{"formula": "Pd3Cu2Ag", "sg": "P4/mmm", "xc": "r2SCAN", "ρ(300 K) [μΩ-cm]": 4}
{"formula": "cubic MgSc2Al", "sg": "No. 225", "case": "lattice parameters set to MgY2Al values", "xc": "r2SCAN", "ρ(300 K) [μΩ-cm]": 28}